First-principles data

With r2SCAN+rVV10, we obtain for I-43d Bi4Ge3O12(100) on Fm-3m Rb2TeCl6(100) a shortest distance across of 2.00 Å.